Simulation summary

Crystal; Space group; Case; Theory; Result
Hf3Pd4Ge; No. 229; -; r2SCAN-L; calculated band gap 0.00 eV
Li2ZnGeSe4; No. 7; antimony replacing selenium (Sb_Se) (site 3 of 4), 1 of 16 replaced; LDA; "net spin moment of the cell 1 μB; largest spin moment on one atom 0.265 μB"